Calculations on InGa3N3As (space group P3m1) with DFT (LDA) yield a volume of the unit cell (Z = 1) of 116.1 Å³.

Calculations on NiLa2 (space group C2/m) with DFT-r2SCAN yield a cell volume (Z = 4) of 338.8 Å³.

With DFT-PBEsol, we obtain for RuMnHf4 (space group Pmmn) a unit cell volume (12 atoms) of 211.7 Å³.

Calculations on beta′-AgZn (space group Pm-3m) with PBE+D3(BJ) yield a unit cell volume of 30.49 Å³ and a number of formula units Z of 1.

With r2SCAN+rVV10, we obtain for 1T-VSe2 a conventional cell volume of 61.59 Å³ and a number of formula units Z of 1.

With DFT-r2SCAN, we obtain for AlWGe (space group I4mm) a unit cell volume of 89.92 Å³, a number of formula units Z of 2 and a volume per atom of 14.99 Å³.

With DFT-r2SCAN, we obtain for Cu2Ti (space group P6/mmm) a unit-cell volume of 38.94 Å³ and a number of atoms in the cell of 3.

With r2SCAN+rVV10, we obtain for C16H15NO3S2 (space group P-1) a volume of the conventional unit cell of 766.6 Å³ and a number of formula units Z of 2.